Calculated properties

Ga₄GeAs₃ (#215) | r2SCAN | density: 5.22 g/cm³ | energy above competing phases: 67 meV/atom | cohesive energy: 3.25 eV/atom | states at Fermi level: 0.40 per eV per atom
HgBe3S3Se (R3m) | PBEsol | mean electron mass: 0.31 m_e
GaZrFe₂ (#51) | r2SCAN | shear modulus: 59.7 GPa | Young's modulus: 155 GPa | Poisson ratio: 0.30 | density: 7.43 g/cm³ | hydrostatic bulk modulus: 127 GPa | universal anisotropy index: 0.91
Pt₄FeNb (#12) | r2SCAN (remark: metallic, and in good metals electrons carry most of the heat) | bulk over shear modulus: 2.66 | longitudinal sound speed: 4.66 km/s | transverse sound speed: 2.33 km/s | mean sound speed: 2.62 km/s | Debye temperature: 315 K | minimum lattice thermal conductivity: 0.85 W/(m K)
C₈H₆I₄ (#2), at 6 GPa | rVV10 (remark: without LO-TO splitting) | top optical phonon: 3115 cm-1
SrMo₀.₂₅Cr₀.₇₅O₄ (#88), random solid solution | r2SCAN | volume: 14.1 Å³/atom
Ti₃Al₀.₂₅Ge₀.₇₅C₂ (#194), random solid solution | r2SCAN | volume: 12.3 Å³/atom
Nb5SiB2 (I4/mcm), (310) surface | r2SCAN | work function: 4.19 eV